When CB electrons in monoclinic HgC4N3H5Cl2 [P21/m] is calculated with HSE06 with spin–orbit coupling, the Seebeck coefficient (1e+18 cm⁻³ doping, 300 K) is -496 μV K⁻¹, the Seebeck coefficient (1e+19 cm⁻³ doping, 300 K) is -301 μV K⁻¹, the Seebeck coefficient (1e+20 cm⁻³ doping, 300 K) is -128 μV K⁻¹ and the Seebeck coefficient (1e+21 cm⁻³ doping, 300 K) is -35 μV K⁻¹.

When CB electrons in triclinic GaSe2 [P-1] is calculated with r²SCAN with spin–orbit coupling (remark: The undoped crystal's own electrons and holes change the coefficient by 10 μV/K or more up to 10¹⁸ per cm³ at 900 K, and the second set's often at heavier doping and lower temperature too. Those values hang on the gap, and on giving electrons and holes the same relaxation time. r2SCAN usually makes a gap too narrow. HSE06 gives these bands a gap of 1.34 eV), the Seebeck coefficient (1e+18 cm⁻³ doping, 300 K) is -377 μV K⁻¹, the Seebeck coefficient (1e+19 cm⁻³ doping, 300 K) is -191 μV K⁻¹, the Seebeck coefficient (1e+20 cm⁻³ doping, 300 K) is -70 μV K⁻¹ and the Seebeck coefficient (1e+21 cm⁻³ doping, 300 K) is -25 μV K⁻¹.

We ran r²SCAN with spin–orbit coupling on electrons in ThP2O7 [Pa-3] (remark: The electrons are so heavy that they may hop rather than move in bands, which the calculation assumes) and found that its Seebeck coefficient (1e+18 cm⁻³ doping, 300 K) is -812 μV K⁻¹, its Seebeck coefficient (1e+19 cm⁻³ doping, 300 K) is -614 μV K⁻¹, its Seebeck coefficient (1e+20 cm⁻³ doping, 300 K) is -415 μV K⁻¹ and its Seebeck coefficient (1e+21 cm⁻³ doping, 300 K) is -210 μV K⁻¹.

When free holes in orthorhombic Cd2ZnSe3 [Imm2] is calculated with HSE06 with spin–orbit coupling, the Seebeck coefficient (1e+18 cm⁻³ doping, 300 K) is 474 μV K⁻¹, the Seebeck coefficient (1e+19 cm⁻³ doping, 300 K) is 286 μV K⁻¹, the Seebeck coefficient (1e+20 cm⁻³ doping, 300 K) is 132 μV K⁻¹ and the Seebeck coefficient (1e+21 cm⁻³ doping, 300 K) is 45 μV K⁻¹.

We ran r²SCAN with spin–orbit coupling on free holes in β-BIBO and found that its Seebeck coefficient (1e+18 cm⁻³ doping, 300 K) is 614 μV K⁻¹, its Seebeck coefficient (1e+19 cm⁻³ doping, 300 K) is 416 μV K⁻¹, its Seebeck coefficient (1e+20 cm⁻³ doping, 300 K) is 219 μV K⁻¹ and its Seebeck coefficient (1e+21 cm⁻³ doping, 300 K) is 49 μV K⁻¹.

When electrons in BaZrGe2O7 [C2] is calculated with r²SCAN with spin–orbit coupling, the Seebeck coefficient (1e+18 cm⁻³ doping, 300 K) is -406 μV K⁻¹, the Seebeck coefficient (1e+19 cm⁻³ doping, 300 K) is -215 μV K⁻¹, the Seebeck coefficient (1e+20 cm⁻³ doping, 300 K) is -71 μV K⁻¹ and the Seebeck coefficient (1e+21 cm⁻³ doping, 300 K) is -36 μV K⁻¹.

When CB electrons in tetragonal Ga2TeSe2 [I41md] is calculated with HSE06 with spin–orbit coupling, the Seebeck coefficient (1e+18 cm⁻³ doping, 300 K) is -491 μV K⁻¹, the Seebeck coefficient (1e+19 cm⁻³ doping, 300 K) is -296 μV K⁻¹, the Seebeck coefficient (1e+20 cm⁻³ doping, 300 K) is -129 μV K⁻¹ and the Seebeck coefficient (1e+21 cm⁻³ doping, 300 K) is -42 μV K⁻¹.

We ran HSE06 with spin–orbit coupling on free holes in hexagonal CaIn2P2 [P63/mmc] and found that its Seebeck coefficient (1e+18 cm⁻³ doping, 300 K) is 359 μV K⁻¹, its Seebeck coefficient (1e+19 cm⁻³ doping, 300 K) is 173 μV K⁻¹ and its Seebeck coefficient (1e+20 cm⁻³ doping, 300 K) is 48 μV K⁻¹.

When holes in RbLaS2 [R-3m] is calculated with r²SCAN with spin–orbit coupling, the Seebeck coefficient (1e+18 cm⁻³ doping, 300 K) is 620 μV K⁻¹, the Seebeck coefficient (1e+19 cm⁻³ doping, 300 K) is 425 μV K⁻¹, the Seebeck coefficient (1e+20 cm⁻³ doping, 300 K) is 257 μV K⁻¹ and the Seebeck coefficient (1e+21 cm⁻³ doping, 300 K) is 145 μV K⁻¹.

When free holes in monoclinic BaP3 [C2/m] is calculated with HSE06 with spin–orbit coupling, the Seebeck coefficient (1e+18 cm⁻³ doping, 300 K) is 568 μV K⁻¹, the Seebeck coefficient (1e+19 cm⁻³ doping, 300 K) is 371 μV K⁻¹, the Seebeck coefficient (1e+20 cm⁻³ doping, 300 K) is 189 μV K⁻¹ and the Seebeck coefficient (1e+21 cm⁻³ doping, 300 K) is 90 μV K⁻¹.

When electrons in BiMgO3 [P21/c] is calculated with HSE06 with spin–orbit coupling, the Seebeck coefficient (1e+18 cm⁻³ doping, 300 K) is -479 μV K⁻¹, the Seebeck coefficient (1e+19 cm⁻³ doping, 300 K) is -284 μV K⁻¹, the Seebeck coefficient (1e+20 cm⁻³ doping, 300 K) is -123 μV K⁻¹ and the Seebeck coefficient (1e+21 cm⁻³ doping, 300 K) is -73 μV K⁻¹.

We ran HSE06 with spin–orbit coupling on CB electrons in monoclinic PbP7 [P21/c] and found that its Seebeck coefficient (1e+18 cm⁻³ doping, 300 K) is -551 μV K⁻¹, its Seebeck coefficient (1e+19 cm⁻³ doping, 300 K) is -355 μV K⁻¹, its Seebeck coefficient (1e+20 cm⁻³ doping, 300 K) is -176 μV K⁻¹ and its Seebeck coefficient (1e+21 cm⁻³ doping, 300 K) is -42 μV K⁻¹.

We ran r²SCAN with spin–orbit coupling on holes in Zn2InO2(PO4) [C2/c] and found that its Seebeck coefficient (1e+18 cm⁻³ doping, 300 K) is 703 μV K⁻¹, its Seebeck coefficient (1e+19 cm⁻³ doping, 300 K) is 505 μV K⁻¹, its Seebeck coefficient (1e+20 cm⁻³ doping, 300 K) is 310 μV K⁻¹ and its Seebeck coefficient (1e+21 cm⁻³ doping, 300 K) is 134 μV K⁻¹.

When free holes in trigonal Pd3V2S8 [P-3m1] is calculated with r²SCAN with spin–orbit coupling (remark: The undoped crystal's own electrons and holes change the coefficient by 10 μV/K or more up to 10¹⁹ per cm³ at 900 K, and the second set's often at heavier doping and lower temperature too. Those values hang on the gap, and on giving electrons and holes the same relaxation time. r2SCAN usually makes a gap too narrow. HSE06 gives these bands a gap of 1.71 eV), the Seebeck coefficient (1e+18 cm⁻³ doping, 300 K) is 666 μV K⁻¹, the Seebeck coefficient (1e+19 cm⁻³ doping, 300 K) is 468 μV K⁻¹, the Seebeck coefficient (1e+20 cm⁻³ doping, 300 K) is 275 μV K⁻¹ and the Seebeck coefficient (1e+21 cm⁻³ doping, 300 K) is 108 μV K⁻¹.

We ran HSE06 with spin–orbit coupling on CB electrons in monoclinic Ag2In2SeS3 [C2] and found that its Seebeck coefficient (1e+18 cm⁻³ doping, 300 K) is -253 μV K⁻¹, its Seebeck coefficient (1e+19 cm⁻³ doping, 300 K) is -94 μV K⁻¹ and its Seebeck coefficient (1e+20 cm⁻³ doping, 300 K) is -26 μV K⁻¹.

We ran HSE06 with spin–orbit coupling on electrons in BaCuSb [P63/mmc] and found that its Seebeck coefficient (1e+18 cm⁻³ doping, 300 K) is 6 μV K⁻¹, its Seebeck coefficient (1e+19 cm⁻³ doping, 300 K) is -60 μV K⁻¹, its Seebeck coefficient (1e+20 cm⁻³ doping, 300 K) is -118 μV K⁻¹ and its Seebeck coefficient (1e+21 cm⁻³ doping, 300 K) is -54 μV K⁻¹.

We ran r²SCAN with spin–orbit coupling on CB electrons in monoclinic Ti(SeO3)2 [P21/c] and found that its Seebeck coefficient (1e+18 cm⁻³ doping, 300 K) is -673 μV K⁻¹, its Seebeck coefficient (1e+19 cm⁻³ doping, 300 K) is -475 μV K⁻¹, its Seebeck coefficient (1e+20 cm⁻³ doping, 300 K) is -286 μV K⁻¹ and its Seebeck coefficient (1e+21 cm⁻³ doping, 300 K) is -124 μV K⁻¹.

When CB electrons in double perovskite Sr2InTaO6 is calculated with r²SCAN with spin–orbit coupling, the Seebeck coefficient (1e+18 cm⁻³ doping, 300 K) is -518 μV K⁻¹, the Seebeck coefficient (1e+19 cm⁻³ doping, 300 K) is -325 μV K⁻¹, the Seebeck coefficient (1e+20 cm⁻³ doping, 300 K) is -159 μV K⁻¹ and the Seebeck coefficient (1e+21 cm⁻³ doping, 300 K) is -54 μV K⁻¹.

When electrons in SrMgF4 [Cmc21] is calculated with HSE06 with spin–orbit coupling, the Seebeck coefficient (1e+18 cm⁻³ doping, 300 K) is -418 μV K⁻¹, the Seebeck coefficient (1e+19 cm⁻³ doping, 300 K) is -226 μV K⁻¹ and the Seebeck coefficient (1e+20 cm⁻³ doping, 300 K) is -76 μV K⁻¹.

When holes in CuHg2GaS4 [I-4] is calculated with r²SCAN with spin–orbit coupling (remark: The undoped crystal's own electrons and holes change the coefficient by 10 μV/K or more up to 10¹⁸ per cm³ at 300 K, up to 10²⁰ at 600 K and up to 10²⁰ at 900 K, and the second set's often at heavier doping and lower temperature too. Those values, of which some even have their sign reversed, hang on the gap, and on giving electrons and holes the same relaxation time. r2SCAN usually makes a gap too narrow. HSE06 gives these bands a gap of 0.97 eV), the Seebeck coefficient (1e+18 cm⁻³ doping, 300 K) is 242 μV K⁻¹, the Seebeck coefficient (1e+19 cm⁻³ doping, 300 K) is 391 μV K⁻¹, the Seebeck coefficient (1e+20 cm⁻³ doping, 300 K) is 220 μV K⁻¹ and the Seebeck coefficient (1e+21 cm⁻³ doping, 300 K) is 80 μV K⁻¹.

When free holes in tetragonal HgZnS2 [P-4m2] is calculated with r²SCAN with spin–orbit coupling (remark: The undoped crystal's own electrons and holes change the coefficient by 10 μV/K or more up to 10¹⁸ per cm³ at 900 K, and the second set's often at heavier doping and lower temperature too. Those values hang on the gap, and on giving electrons and holes the same relaxation time. r2SCAN usually makes a gap too narrow. HSE06 gives these bands a gap of 1.54 eV), the Seebeck coefficient (1e+18 cm⁻³ doping, 300 K) is 523 μV K⁻¹, the Seebeck coefficient (1e+19 cm⁻³ doping, 300 K) is 328 μV K⁻¹, the Seebeck coefficient (1e+20 cm⁻³ doping, 300 K) is 148 μV K⁻¹ and the Seebeck coefficient (1e+21 cm⁻³ doping, 300 K) is 53 μV K⁻¹.

When CB electrons in β-dialuminium titanium pentaoxide is calculated with HSE06 with spin–orbit coupling, the Seebeck coefficient (1e+18 cm⁻³ doping, 300 K) is -618 μV K⁻¹, the Seebeck coefficient (1e+19 cm⁻³ doping, 300 K) is -421 μV K⁻¹, the Seebeck coefficient (1e+20 cm⁻³ doping, 300 K) is -229 μV K⁻¹ and the Seebeck coefficient (1e+21 cm⁻³ doping, 300 K) is -92 μV K⁻¹.

When free holes in triclinic Cd(H2PO3)2·H2O [P-1] is calculated with HSE06 with spin–orbit coupling, the Seebeck coefficient (1e+18 cm⁻³ doping, 300 K) is 706 μV K⁻¹, the Seebeck coefficient (1e+19 cm⁻³ doping, 300 K) is 508 μV K⁻¹, the Seebeck coefficient (1e+20 cm⁻³ doping, 300 K) is 311 μV K⁻¹ and the Seebeck coefficient (1e+21 cm⁻³ doping, 300 K) is 126 μV K⁻¹.

When CB electrons in cubic Sr3B2N4 [Pm-3m] is calculated with r²SCAN with spin–orbit coupling, the Seebeck coefficient (1e+18 cm⁻³ doping, 300 K) is -374 μV K⁻¹, the Seebeck coefficient (1e+19 cm⁻³ doping, 300 K) is -187 μV K⁻¹ and the Seebeck coefficient (1e+20 cm⁻³ doping, 300 K) is -55 μV K⁻¹.